First-principles data

HSE06 with spin–orbit coupling gives electrons in NaYGeO4 (Pnma) a Seebeck coefficient at 300 K (doping 1e+18 per cm³) of -390 μV/K, a Seebeck coefficient at 300 K (doping 1e+19 per cm³) of -201 μV/K and a Seebeck coefficient at 300 K (doping 1e+20 per cm³) of -62 μV/K.

r2SCAN with spin–orbit coupling predicts that free carriers (electrons) in tetragonal sodium lanthanum titanium oxide (NaLaTiO4) (P4/nmm) has a Seebeck coefficient at 300 K (doping 1e+18 per cm³) of -567 μV/K, a Seebeck coefficient at 300 K (doping 1e+19 per cm³) of -369 μV/K, a Seebeck coefficient at 300 K (doping 1e+20 per cm³) of -172 μV/K and a Seebeck coefficient at 300 K (doping 1e+21 per cm³) of -28 μV/K.

HSE06 with spin–orbit coupling gives holes in monazite-type BiPO4 (P2_1/c) a Seebeck coefficient at 300 K (doping 1e+18 per cm³) of 648 μV/K, a Seebeck coefficient at 300 K (doping 1e+19 per cm³) of 450 μV/K, a Seebeck coefficient at 300 K (doping 1e+20 per cm³) of 262 μV/K and a Seebeck coefficient at 300 K (doping 1e+21 per cm³) of 124 μV/K.

HSE06 with spin–orbit coupling predicts that holes in hexagonal scandium gallium oxide (ScGaO3) (P6_3cm) has a Seebeck coefficient at 300 K (doping 1e+18 per cm³) of 756 μV/K, a Seebeck coefficient at 300 K (doping 1e+19 per cm³) of 558 μV/K, a Seebeck coefficient at 300 K (doping 1e+20 per cm³) of 361 μV/K and a Seebeck coefficient at 300 K (doping 1e+21 per cm³) of 177 μV/K.

HSE06 with spin–orbit coupling predicts that holes in orthorhombic yttrium beryllium oxide (Y2BeO4) (Pnma) has a Seebeck coefficient at 300 K (doping 1e+18 per cm³) of 636 μV/K, a Seebeck coefficient at 300 K (doping 1e+19 per cm³) of 439 μV/K, a Seebeck coefficient at 300 K (doping 1e+20 per cm³) of 248 μV/K and a Seebeck coefficient at 300 K (doping 1e+21 per cm³) of 107 μV/K.

r2SCAN with spin–orbit coupling gives holes in tetragonal calcium bismuth telluride (Ca4Bi2Te) (I-42d) (remark: The undoped crystal's own electrons and holes change the coefficient by 10 μV/K or more up to 10¹⁸ per cm³ at 900 K, and the second set's often at heavier doping and lower temperature too. Those values hang on the gap, and on giving electrons and holes the same relaxation time. r2SCAN usually makes a gap too narrow. HSE06 gives these bands a gap of 1.19 eV) a Seebeck coefficient at 300 K (doping 1e+18 per cm³) of 322 μV/K, a Seebeck coefficient at 300 K (doping 1e+19 per cm³) of 158 μV/K and a Seebeck coefficient at 300 K (doping 1e+20 per cm³) of 67 μV/K.

r2SCAN with spin–orbit coupling predicts that holes in monoclinic La4N2Te2Se (C2/m) (remark: The undoped crystal's own electrons and holes change the coefficient by 10 μV/K or more up to 10¹⁸ per cm³ at 900 K, and the second set's often at heavier doping and lower temperature too. Those values hang on the gap, and on giving electrons and holes the same relaxation time. r2SCAN usually makes a gap too narrow. HSE06 gives these bands a gap of 1.21 eV) has a Seebeck coefficient at 300 K (doping 1e+18 per cm³) of 468 μV/K, a Seebeck coefficient at 300 K (doping 1e+19 per cm³) of 275 μV/K, a Seebeck coefficient at 300 K (doping 1e+20 per cm³) of 119 μV/K and a Seebeck coefficient at 300 K (doping 1e+21 per cm³) of 40 μV/K.

r2SCAN with spin–orbit coupling predicts that holes in tetragonal BaZnBi2 intermetallic (I4/mmm) (remark: The undoped crystal's own electrons and holes change the coefficient by 10 μV/K or more up to 10²⁰ per cm³ at 300 K, up to 10²¹ at 600 K and up to 10²¹ at 900 K, and the second set's often at heavier doping and lower temperature too. Those values, of which some even have their sign reversed, hang on the overlap, and on giving electrons and holes the same relaxation time. r2SCAN can close a real gap. HSE06 gives these bands no gap) has a Seebeck coefficient at 300 K (doping 1e+18 per cm³) of 32 μV/K, a Seebeck coefficient at 300 K (doping 1e+19 per cm³) of 33 μV/K, a Seebeck coefficient at 300 K (doping 1e+20 per cm³) of 40 μV/K and a Seebeck coefficient at 300 K (doping 1e+21 per cm³) of 25 μV/K.

r2SCAN with spin–orbit coupling predicts that free carriers (electrons) in tetragonal ordered Mg0.2Cd0.8O (I-4) (remark: The undoped crystal's own electrons and holes change the coefficient by 10 μV/K or more up to 10¹⁸ per cm³ at 900 K, and the second set's often at heavier doping and lower temperature too. Those values hang on the gap, and on giving electrons and holes the same relaxation time. r2SCAN usually makes a gap too narrow. HSE06 gives these bands a gap of 1.62 eV) has a Seebeck coefficient at 300 K (doping 1e+18 per cm³) of -259 μV/K, a Seebeck coefficient at 300 K (doping 1e+19 per cm³) of -100 μV/K and a Seebeck coefficient at 300 K (doping 1e+20 per cm³) of -30 μV/K.

r2SCAN with spin–orbit coupling predicts that free carriers (electrons) in monoclinic sodium palladium fluoride (Na2PdF4) (P2_1/c) (remark: The undoped crystal's own electrons and holes change the coefficient by 10 μV/K or more up to 10¹⁸ per cm³ at 900 K, and the second set's often at heavier doping and lower temperature too. Those values hang on the gap, and on giving electrons and holes the same relaxation time. r2SCAN usually makes a gap too narrow. HSE06 gives these bands a gap of 3.62 eV; The electrons are so heavy that they may hop rather than move in bands, which the calculation assumes) has a Seebeck coefficient at 300 K (doping 1e+18 per cm³) of -861 μV/K, a Seebeck coefficient at 300 K (doping 1e+19 per cm³) of -663 μV/K, a Seebeck coefficient at 300 K (doping 1e+20 per cm³) of -464 μV/K and a Seebeck coefficient at 300 K (doping 1e+21 per cm³) of -262 μV/K.

r2SCAN with spin–orbit coupling gives holes in rhombohedral strontium scandium oxide (Sr3Sc4O9) (R3) (remark: The holes are so heavy that they may hop rather than move in bands, which the calculation assumes) a Seebeck coefficient at 300 K (doping 1e+18 per cm³) of 762 μV/K, a Seebeck coefficient at 300 K (doping 1e+19 per cm³) of 564 μV/K, a Seebeck coefficient at 300 K (doping 1e+20 per cm³) of 370 μV/K and a Seebeck coefficient at 300 K (doping 1e+21 per cm³) of 191 μV/K.

HSE06 with spin–orbit coupling gives holes in monoclinic Ca5GeSe6 (C2/m) a Seebeck coefficient at 300 K (doping 1e+18 per cm³) of 634 μV/K, a Seebeck coefficient at 300 K (doping 1e+19 per cm³) of 437 μV/K, a Seebeck coefficient at 300 K (doping 1e+20 per cm³) of 246 μV/K and a Seebeck coefficient at 300 K (doping 1e+21 per cm³) of 94 μV/K.

r2SCAN with spin–orbit coupling gives electrons in NbO2F (Ima2) a Seebeck coefficient at 300 K (doping 1e+18 per cm³) of -601 μV/K, a Seebeck coefficient at 300 K (doping 1e+19 per cm³) of -403 μV/K, a Seebeck coefficient at 300 K (doping 1e+20 per cm³) of -206 μV/K and a Seebeck coefficient at 300 K (doping 1e+21 per cm³) of -42 μV/K.

r2SCAN with spin–orbit coupling gives free carriers (electrons) in monoclinic AsS2 (C2) a Seebeck coefficient at 300 K (doping 1e+18 per cm³) of -513 μV/K, a Seebeck coefficient at 300 K (doping 1e+19 per cm³) of -319 μV/K, a Seebeck coefficient at 300 K (doping 1e+20 per cm³) of -154 μV/K and a Seebeck coefficient at 300 K (doping 1e+21 per cm³) of -73 μV/K.

r2SCAN with spin–orbit coupling gives free carriers (electrons) in elpasolite Rb2KHoF6 (Fm-3m) a Seebeck coefficient at 300 K (doping 1e+18 per cm³) of -412 μV/K, a Seebeck coefficient at 300 K (doping 1e+19 per cm³) of -221 μV/K and a Seebeck coefficient at 300 K (doping 1e+20 per cm³) of -72 μV/K.

HSE06 with spin–orbit coupling predicts that electrons in Ba4ZrO6 (R-3c) (remark: The electrons are so heavy that they may hop rather than move in bands, which the calculation assumes) has a Seebeck coefficient at 300 K (doping 1e+18 per cm³) of -755 μV/K, a Seebeck coefficient at 300 K (doping 1e+19 per cm³) of -557 μV/K, a Seebeck coefficient at 300 K (doping 1e+20 per cm³) of -358 μV/K and a Seebeck coefficient at 300 K (doping 1e+21 per cm³) of -152 μV/K.

HSE gives free carriers (electrons) in elpasolite Cs2NaHoCl6 a Seebeck coefficient at 300 K (doping 1e+18 per cm³) of -640 μV/K, a Seebeck coefficient at 300 K (doping 1e+19 per cm³) of -443 μV/K, a Seebeck coefficient at 300 K (doping 1e+20 per cm³) of -250 μV/K and a Seebeck coefficient at 300 K (doping 1e+21 per cm³) of -95 μV/K.

r2SCAN with spin–orbit coupling predicts that free carriers (electrons) in trigonal barium vanadium oxide (BaV2O6) (P-31m) has a Seebeck coefficient at 300 K (doping 1e+18 per cm³) of -690 μV/K, a Seebeck coefficient at 300 K (doping 1e+19 per cm³) of -491 μV/K, a Seebeck coefficient at 300 K (doping 1e+20 per cm³) of -293 μV/K and a Seebeck coefficient at 300 K (doping 1e+21 per cm³) of -102 μV/K.

r2SCAN with spin–orbit coupling gives holes in Tl3BiCl6 (P42/m) a Seebeck coefficient at 300 K (doping 1e+18 per cm³) of 549 μV/K, a Seebeck coefficient at 300 K (doping 1e+19 per cm³) of 353 μV/K, a Seebeck coefficient at 300 K (doping 1e+20 per cm³) of 173 μV/K and a Seebeck coefficient at 300 K (doping 1e+21 per cm³) of 60 μV/K.

r2SCAN with spin–orbit coupling predicts that holes in Sc2O3 (R-3c) (remark: The holes are so heavy that they may hop rather than move in bands, which the calculation assumes) has a Seebeck coefficient at 300 K (doping 1e+18 per cm³) of 824 μV/K, a Seebeck coefficient at 300 K (doping 1e+19 per cm³) of 626 μV/K, a Seebeck coefficient at 300 K (doping 1e+20 per cm³) of 429 μV/K and a Seebeck coefficient at 300 K (doping 1e+21 per cm³) of 240 μV/K.

r2SCAN with spin–orbit coupling gives free carriers (electrons) in tetragonal magnesium gallium aluminum selenide (MgGaAlSe4) (I-4) a Seebeck coefficient at 300 K (doping 1e+18 per cm³) of -318 μV/K, a Seebeck coefficient at 300 K (doping 1e+19 per cm³) of -140 μV/K, a Seebeck coefficient at 300 K (doping 1e+20 per cm³) of -56 μV/K and a Seebeck coefficient at 300 K (doping 1e+21 per cm³) of -34 μV/K.

r2SCAN with spin–orbit coupling predicts that electrons in CuGa3As2Se2 (P-4m2) (remark: The undoped crystal's own electrons and holes change the coefficient by 10 μV/K or more up to 10¹⁸ per cm³ at 600 K and up to 10¹⁹ at 900 K, and the second set's often at heavier doping and lower temperature too. Those values hang on the gap, and on giving electrons and holes the same relaxation time. r2SCAN usually makes a gap too narrow. HSE06 gives these bands a gap of 0.91 eV) has a Seebeck coefficient at 300 K (doping 1e+18 per cm³) of -141 μV/K, a Seebeck coefficient at 300 K (doping 1e+19 per cm³) of -50 μV/K and a Seebeck coefficient at 300 K (doping 1e+20 per cm³) of -47 μV/K.

HSE06 with spin–orbit coupling predicts that free carriers (electrons) in rhombohedral scandium indium sulfide (ScIn3S6) (R3) has a Seebeck coefficient at 300 K (doping 1e+18 per cm³) of -300 μV/K, a Seebeck coefficient at 300 K (doping 1e+19 per cm³) of -132 μV/K, a Seebeck coefficient at 300 K (doping 1e+20 per cm³) of -67 μV/K and a Seebeck coefficient at 300 K (doping 1e+21 per cm³) of -38 μV/K.

r2SCAN with spin–orbit coupling predicts that free carriers (electrons) in tetragonal MgAl2GeN4 (I-42m) has a Seebeck coefficient at 300 K (doping 1e+18 per cm³) of -364 μV/K, a Seebeck coefficient at 300 K (doping 1e+19 per cm³) of -182 μV/K, a Seebeck coefficient at 300 K (doping 1e+20 per cm³) of -96 μV/K and a Seebeck coefficient at 300 K (doping 1e+21 per cm³) of -31 μV/K.